First-principles data

r2SCAN+rVV10 run on Bi₂PmNa₃Te₆ (C2/m) finished: formation energy = -0.95 eV/atom
r2SCAN run on NbTaN₂ (P3̄m1) finished: formation energy = -1.13 eV/atom